TaNb3Mn8 [P1]
functional: DFT-r2SCAN
elastic constant (C11): 218 GPa
elastic constant (C12): 6.6 GPa
elastic constant (C13): 49.4 GPa
elastic constant (C22): 212 GPa
elastic constant (C23): 40.5 GPa
elastic constant (C33): 254 GPa

K2NiMo2O8 [Cmce]
functional: r2SCAN+U
elastic constant (C44): 15.3 GPa
elastic constant (C55): 28.2 GPa
elastic constant (C66): 11.0 GPa